Computed values

## monoclinic PtSeS in C2/m, #12
r2SCAN+rVV10 results
hole density of states mass: 4.6 m_e
effective density of valence states at 300 K: 2.4e+20 per cm³
distance to the next valence band: 0.31 eV

## monoclinic Sn2Se3S in Pm, #6
r2SCAN+rVV10 results
hole density of states mass: 1.8 m_e
effective density of valence states at 300 K: 6.2e+19 per cm³
distance to the next valence band: 0.08 eV

## monoclinic NdYNBr3 in C2/m, #12
r2SCAN+rVV10 results
hole density of states mass: 6.7 m_e
effective density of valence states at 300 K: 4.4e+20 per cm³
distance to the next valence band: 0.38 eV

## monoclinic InSeF in C2/m, #12
r2SCAN+rVV10 results
hole density of states mass: 1.7 m_e
effective density of valence states at 300 K: 5.4e+19 per cm³
distance to the next valence band: 0.50 eV